Q: What does HSE03 give for HfAu$_{4}$Ga (Cmmm)?
A: The cell volume V is 212.8 Å³ and the number of formula units Z is 2.

Q: What does PBE give for Sn$_{3}$Ge$_{5}$ (Cm)?
A: The volume of the unit cell (16 atoms) is 454.3 Å³ and the volume per atom is 28.40 Å³.

Task: estimate the PBE result for stannite Cu2MnSnSe4 (I-42m).
Answer: unit cell volume (16 atoms) 387.2 Å³

Q: What does r2SCAN give for Ca$_{2}$Li$_{3}$ (P$\bar{3}$m1)?
A: The volume of the unit cell is 156.5 Å³ and the number of formula units Z is 1.

Task: estimate the HSE06 result for Y$_{2}$Ag$_{2}$ZrTiS$_{8}$ (C2/m).
Answer: unit-cell volume 640.8 Å³ and number of formula units Z 2

Task: estimate the r2SCAN result for NbMo (Cmme).
Answer: volume of the conventional unit cell (Z = 4) 133.7 Å³ and volume per atom 16.72 Å³

Task: estimate the PET-OMat-S (machine-learned potential) result for HfTiN$_{2}$ (I4$_{1}$/amd).
Answer: unit cell volume (16 atoms) 172.3 Å³ and volume per atom 10.77 Å³

Task: estimate the r2SCAN+rVV10 result for GdCu$_{2}$BSe$_{4}$ (P3$_{1}$21).
Answer: volume of the conventional unit cell 473.0 Å³ and number of formula units Z 3

Task: estimate the r2SCAN result for SnSiO$_{4}$ (I4$_{1}$md).
Answer: volume of the conventional unit cell 239.5 Å³ and number of atoms in the cell 24

Q: What does r2SCAN give for Ruddlesden–Popper Sr$_{4}$V$_{3}$O$_{10}$?
A: The unit-cell volume (Z = 2) is 410.0 Å³.

Q: What does PBEsol give for TaW (P4/nmm)?
A: The unit cell volume (4 atoms) is 66.20 Å³.

Task: estimate the PBEsol result for Ga$_{3}$AlO$_{6}$ (R3).
Answer: unit-cell volume (hexagonal axes, 30 atoms) 282.3 Å³

Q: What does HSE06 give for Pd$_{4}$ZnCuAl$_{2}$ (Cmmm)?
A: The conventional cell volume is 222.5 Å³ and the number of atoms in the cell is 16.

Q: What does r2SCAN give for CuBe3AlO5 (R3m)?
A: The cell volume (hexagonal axes, Z = 3) is 239.7 Å³ and the volume per atom is 7.990 Å³.

Q: What does MACE-MPA-0 (machine-learned potential) give for Ca$_{3}$Ti$_{2}$SnO$_{9}$ (Cm)?
A: The cell volume is 404.6 Å³ and the number of formula units Z is 2.

Task: estimate the r2SCAN+rVV10 result for CsMn$_{2}$Cl$_{6}$ (P$\bar{1}$).
Answer: cell volume V (Z = 4) 952.2 Å³

Task: estimate the optB88-vdW result for CsRbNaYCl$_{6}$ (F$\bar{4}$3m).
Answer: unit-cell volume (40 atoms) 1210 Å³ and volume per atom 30.26 Å³

Q: What does PBE+D3(BJ) give for SbInSe$_{2}$Te (R3m)?
A: The volume of the unit cell (hexagonal axes) is 412.2 Å³ and the number of formula units Z is 3.

Q: What does PBEsol give for BaMn$_{2}$Bi$_{2}$ (P$\bar{3}$m1) (remark: not the ground state)?
A: The volume of the unit cell (5 atoms) is 152.4 Å³.

Q: What does MS0 give for LiZrAu$_{4}$ (F$\bar{4}$3m)?
A: The cell volume is 434.0 Å³, the number of atoms in the cell is 24 and the volume per atom is 18.08 Å³.

Task: estimate the r2SCAN result for cubic Laves phase PuCo$_{2}$.
Answer: unit cell volume 364.3 Å³, number of formula units Z 8 and volume per atom 15.18 Å³

Task: estimate the r2SCAN result for BaYAuS$_{3}$ (Cmcm).
Answer: volume of the unit cell 582.5 Å³, number of atoms in the cell 24 and volume per atom 24.27 Å³

Q: What does vdW-DF2 give for NiPtAl$_{2}$ (P4/mmm)?
A: The unit cell volume (Z = 1) is 57.42 Å³ and the volume per atom is 14.36 Å³.

Task: estimate the GFN1-xTB (tight binding) result for SiGe (Pm).
Answer: volume of the unit cell (8 atoms) 184.8 Å³